Computed values

formula	space group	theory	POP share of the total hole scattering rate at 600 K (pure crystal) [%]	best-to-worst-axis S²σ ratio at 600 K from AMSET, at the hole concentration that maximises the best-axis S²σ	(S²σ)_max for hole doping along the highest-PF axis (AMSET, T = 600 K) [μW/(cm K²)]	p-type conductivity at p = 10¹⁹ cm⁻³ and 600 K (AMSET) [S/cm]	AMSET carrier mobility at a p-type doping level of 10¹⁹ cm⁻³ and T = 600 K [cm2/V·s]
Na5SiAs3	P2_1/c	AMSET without the carriers' screening of phonons (r2SCAN's bands fitted to HSE06's, with spin-orbit coupling)	96	2.5	3.8	2	1
Li2PdO2	Immm	AMSET without the carriers' screening of phonons (r2SCAN's bands fitted to HSE06's, with spin-orbit coupling)	97	3.9	13.4	5	3